DFT results

compound	symmetry	system	theory	result
strontium gallium tantalum oxide (SrGaTaO₅)	C2/c	Fe substitutional on Ta	r2SCAN with HSE06 band edges	transition level above valence band (+1/0) 0.92 eV; transition level below conduction band (+1/0) 4.31 eV; transition level above valence band (0/-1) 2.15 eV; transition level below conduction band (0/-1) 3.07 eV; transition level above valence band (-1/-2) 2.44 eV; transition level below conduction band (-1/-2) 2.79 eV
Zn₃TeSe₂	Cc	-	hybrid DFT (HSE06)	calculated least direct gap 2.13 eV; density 5.33 g/cm³; energy above competing phases 15 meV/atom
scandium sulfide (Sc₂S₃)	C2/m	-	HSE06+SOC	undoped Seebeck coefficient (900 K) -305 μV/K
delafossite PdRhO₂	-	-	DFT (r2SCAN)	field gradient Vzz (Rh) 1.89 ×10²¹ V/m²; field gradient's asymmetry (Rh) 0.00; field gradient Vzz (O) 2.20 ×10²¹ V/m²; field gradient's asymmetry (O) 0.00; quadrupole coupling size (O) 1.36 MHz; highest NQR line (O) 0.409 MHz
strontium bismuth tantalum oxide (SrBiTaO₆)	P3̄1c	(101̄2)-oriented surface, outermost layer 2 O, subsurface O, from the bulk band edges	hybrid DFT (HSE06)	surface ionization energy 8.33 eV
iron silicide (FeSi₂)	Fm3̄m	(111) in-plane biaxial strain of -1%	DFT (LDA)	density of states within about 0.2 eV of the Fermi level 0.823 states/eV per atom; mean Fermi velocity 4.207 10⁵ m/s; energy relative to the unstrained cell 1.494 meV/atom; mean in-plane stress, positive in tension -1.808 GPa
Tl2Pu2Br7	Cmmm	-	r2SCAN+rVV10	sizes of spin moments (with spin-orbit coupling, Pu) 5.05 μB; net spin moment (with spin-orbit coupling) 10.72 μB per formula unit
calcium lanthanum zirconium arsenide (CaLa₂ZrAs₄)	P2/m	-	r2SCAN+rVV10	plasma frequency 1.55 eV; rms Fermi velocity 4.35 ×10⁵ m/s; resistivity times mean free path 93.7 ×10⁻¹⁶ Ω m²; lowest plasma frequency 1.47 eV; highest plasma frequency 1.58 eV; resistivity times mean free path along best axis 90.3 ×10⁻¹⁶ Ω m²